With r2SCAN, we obtain for Ca2InSbO6 [C2/m] a convex hull distance ΔE_hull of 32 meV atom⁻¹, an E_coh of 5.02 eV per atom, a density of 5.42 g/cm3 and a DFT+SOC formation energy of -2.403 eV per atom.

With r2SCAN with HSE06 band edges, we obtain for crystalline HfTaN2 on top of amorphous ZrO2 (remark: a learned potential made the glass; doubtful) a p-type Schottky barrier of 3.782 eV.

With HSE06, we obtain for Mn2CoGe [F-43m] a calculated E_g of 0.00 eV.

With r2SCAN with spin–orbit coupling, we obtain for BaMg4Si3 [P4/mmm] (remark: The undoped crystal's own electrons and holes change the coefficient by 10 μV/K or more up to 10²¹ per cm³ at 300 K, up to 10²¹ at 600 K and up to 10²¹ at 900 K, and the second set's often at heavier doping and lower temperature too. Those values hang on the overlap, and on giving electrons and holes the same relaxation time. r2SCAN can close a real gap. HSE06 gives these bands no gap) a Seebeck tensor component S_aa at 300 K without doping of 18 μV K⁻¹, a Seebeck tensor component S_aa at 600 K without doping of 34 μV K⁻¹, a Seebeck tensor component S_aa at 900 K without doping of 35 μV K⁻¹, a Seebeck tensor component S_cc at 300 K without doping of 51 μV K⁻¹ and a Seebeck tensor component S_cc at 900 K without doping of 75 μV K⁻¹.

Calculations on C28H20Cl6FeN4 [P-1] with r2SCAN+rVV10 yield a C45 of 0.0 GPa, a C46 of 1.0 GPa and a C56 of 2.0 GPa.

Calculations on Ni3Si [Pm-3m] with r2SCAN (remark: metallic, and in good metals electrons carry most of the heat) yield a Wiedemann–Franz estimate of κ_e at T = 300 K of 20 W m-1 K-1, a ratio of bulk modulus to shear modulus of 2.06, a longitudinal sound velocity v_L of 6.98 km s⁻¹, a shear wave velocity of 3.79 km s⁻¹, a Debye sound velocity v_D of 4.23 km s⁻¹, a Debye temperature (Θ_D) of 577 K and a κ_ph,min of 1.7 W m-1 K-1.

With PBEsol, we obtain for Cd2Hg3STe4 [Cm] a modulus of rigidity (Hill average) of 14.23 GPa, a Hill-averaged Young's modulus of 38.50 GPa, a Poisson's ratio (Hill) of 0.353, an aggregate compressional wave velocity V_P of 2.984 km s⁻¹, a S-wave velocity of the polycrystalline material of 1.422 km s⁻¹ and a Θ_D (elastic) of 149.5 K.

Calculations on C24H10Br2F8N4 [P-1] with r2SCAN+rVV10 yield an average electron effective mass of 15.00 m₀.